tetragonal BaScF [#139]; r2SCAN; net magnetic moment 0.0 μB/atom
monoclinic Sc3Am(BO3)4 [#5]; r2SCAN; net magnetic moment 0.3 μB/atom
orthorhombic In2AlN3 [#36]; r2SCAN; net magnetic moment 0.0 μB/atom
cubic KBaZrTaO6 [#216]; r2SCAN; net magnetic moment 0.0 μB/atom
tetragonal SrCrHO2 [#123]; r2SCAN; net magnetic moment 0.0 μB/atom
orthorhombic YFe4Ge2 [#58]; r2SCAN; net magnetic moment 1.4 μB/atom
monoclinic TlHg3Se2 [#12]; r2SCAN+rVV10; net magnetic moment 0.0 μB/atom
trigonal YCuTe2 [#156]; r2SCAN; net magnetic moment 0.0 μB/atom